Task: estimate the PET-OMat-S (machine-learned potential) result for Co2Ni4Pd3 [C2/m, #12].
Answer: formation energy 0.03 eV/atom

Task: estimate the HSE06 result for MnO4Sc2 [Fd-3m, #227].
Answer: formation energy -3.22 eV/atom

Q: What does r2SCAN+U give for MoNi2O6 [P-1, #2]?
A: The formation energy is -1.26 eV/atom.

Q: What does GGA-PBEsol give for Y8C2BiAs3 [Amm2]?
A: The formation energy is -0.84 eV/atom.

Q: What does r²SCAN give for GaRh4Zn2Zr [P4/mmm, #123]?
A: The formation energy is -0.78 eV/atom.

Q: What does r²SCAN give for CoHf2Pt [P2_1/m, #11]?
A: The formation energy is -0.75 eV/atom.

Task: estimate the r²SCAN result for CHf2Ti2 [P-3m1, #164].
Answer: formation energy -0.38 eV/atom

Task: estimate the r2SCAN+rVV10 result for AlBa4Bi4 [P4_2/nmc, #137].
Answer: formation energy -0.97 eV/atom

Task: estimate the r2SCANh result for CaZn7Ge8Te8O48 [P312].
Answer: formation energy -1.50 eV/atom

Task: estimate the r²SCAN result for Li3NbO4 [P2/c, #13].
Answer: formation energy -2.62 eV/atom

Task: estimate the GGA-PBEsol result for PuSbTe [P4/nmm, #129].
Answer: formation energy -0.96 eV/atom

Task: estimate the mBEEF result for Al4LaZr5 [P4/mmm, #123] (remark: doubtful: it includes the strain energy of another functional's geometry).
Answer: formation energy -0.35 eV/atom

Q: What does r²SCAN give for CoRuSnZn [F-43m, #216]?
A: The formation energy is 0.00 eV/atom.

Q: What does r²SCAN give for Hf2Mn9Sc [P1, #1]?
A: The formation energy is -0.08 eV/atom.

Q: What does r²SCAN give for BaSr2Au8Sn3 [C2/m]?
A: The formation energy is -0.59 eV/atom.

Task: estimate the RPA@PBEsol result for MnSi2 [Fm-3m, #225] (remark: doubtful: it includes the strain energy of another functional's geometry).
Answer: formation energy 0.04 eV/atom